PBEsol+DMFT run on hexagonal Nb2Fe3Si [P6_3/mmc], Mo_Fe center, site fraction 1/18 finished: highest long-lived on-site d-electron moment in the paramagnetic (PM) phase = 0.944 μ_B, largest instantaneous d-shell moment m_inst = 1.957 μ_B
r2SCAN run on monoclinic Sr3Pd4Sn2 [C2/m] finished: hyperbolic spectral bandwidth Δ(ħω) = 0.53 eV, average interband dielectric loss factor ε″ over the 800–2500 nm band = 25
r²SCAN+SOC run on Ge2Se3S [Cm], electrons finished: largest ratio of power factor to scattering time at 600 K with a thermopower of at least 100 μV/K in magnitude = 8.0 ×10¹⁰ W/(m K² s), largest ratio of power factor to scattering time at 900 K with a thermopower of at least 100 μV/K in magnitude = 16 ×10¹⁰ W/(m K² s)
PBEsol run on orthorhombic Hg2Zn3S2Te3 [Imm2], -1% uniaxial strain parallel to [100] finished: V/N = 26.5 Å3/atom
r²SCAN+SOC run on rhombohedral Ba4Se3S [R-3m], n-type carriers finished: highest power factor normalised by the relaxation time at 300 K = 10 ×10¹⁰ W/(m K² s), highest power factor normalised by the relaxation time at 600 K = 28 ×10¹⁰ W/(m K² s), highest power factor normalised by the relaxation time at 900 K = 46 ×10¹⁰ W/(m K² s)
r²SCAN+rVV10 run on Ta2AlC(0001) deposited on hexagonal NbN(10-11) finished: interface separation energy = 4.59 J m⁻², smallest cross-interface atomic separation = 2.38 Å, contact potential difference = 1.40 eV
r²SCAN with HSE06 band edges run on rhombohedral La6MoO12 [R-3], V_Mo center finished: number of unpaired electrons in the -4 charge state = 0.00, number of unpaired electrons in the -6 charge state = 0.00
r2SCAN run on monoclinic AgBiS2 [C2/c] finished: electron effective mass = 0.52 m_e